Calculated properties

1. CoGe<sub>2</sub>RuV<sub>2</sub> [Pmn2<sub>1</sub>]: PBEsol volume of the unit cell 159.7 Å³, number of atoms in the cell 12
2. H<sub>2</sub>LiNa [P4/mmm]: r²SCAN volume of the unit cell (4 atoms) 45.07 Å³, volume per atom 11.27 Å³
3. FH<sub>2</sub>K<sub>3</sub> [Immm]: PBEsol volume of the unit cell (12 atoms) 247.2 Å³
4. Fe<sub>5</sub>Ge<sub>4</sub>Ni<sub>4</sub> [P-43m]: r²SCAN volume of the unit cell 175.6 Å³, number of atoms in the cell 13